When orthorhombic La<sub>3</sub>PuO<sub>7</sub> [Cmcm] is calculated with r²SCAN+U, the average Bader charge of La is 2.15 e, the average Bader charge of Pu is 2.58 e and the average Bader charge of O is -1.29 e.
We ran DFT-r2SCAN on orthorhombic TlFe<sub>2</sub>Se<sub>2</sub> [Cmcm] and found that its average Bader charge of Tl is 0.59 e, its average Bader charge of Fe is 0.65 e and its average Bader charge of Se is -0.94 e.